Q: What does r2SCAN+rVV10 give for Al$_{3}$PS$_{3}$ in Cc, No. 9?
A: The net magnetic moment is 0.00 μB/formula unit.

Task: estimate the r²SCAN result for RhDySb in Pnma, No. 62 (remark: 4f moments left out).
Answer: net magnetic moment 0.00 μB/formula unit

Q: What does r²SCAN give for AmCsO$_{4}$ in P2$_{1}$/c, No. 14 (remark: the magnetic order is undecided)?
A: The net magnetic moment is 2.00 μB/formula unit.

Task: estimate the r²SCAN result for ThRhPdH in P-6m2.
Answer: net magnetic moment 0.00 μB/formula unit

Task: estimate the r2SCAN+rVV10 result for WN$_{2}$O$_{7}$ in P-1, No. 2.
Answer: net magnetic moment 0.00 μB/formula unit

Task: estimate the HSE result for Th2O2NF in R3m.
Answer: net magnetic moment 0.00 μB/formula unit

Q: What does r²SCAN give for CaCu2SiS4 in I-42m?
A: The net magnetic moment is 0.00 μB/formula unit.

Q: What does revPBE+D3 give for tetragonal gadolinium dicarbide (remark: in its own antiferromagnetic order)?
A: The net magnetic moment is 0.00 μB/formula unit.